Computed values

Formula, Space group, Case, Method, Result
AgZn2AlS4, I-42m, Sr on Ag's site, HSE06, trap level Et − Ev (+1/0) 3.04 eV; trap depth Ec − Et (+1/0) 0.04 eV
CrMoS₄, P6̄m2, absolute temperature 300 K, r2SCAN+rVV10, "median heat-carrier speed in the most thermally conductive direction 3.3 km/s; median τph (heat carriers, highest-κ direction) 24 ps"
CaMgScWO₆, Cm, -, HSE12+SOC, volume per atom 11.5 Å³/atom
Fe₅Al₄Si, C2/m, "wavelength: 633, thickness: 10", r²SCAN, yellowness (b*) 7; C* (CIE L*C*h) 7; planar-surface αs 47 %; light transmittance τv of a layer of thickness 10 nm under daylight illumination 32 %; spectral bandwidth of optical hyperbolicity 0.00 eV; absolute reflectance anisotropy between polarizations at 633 nm 1 points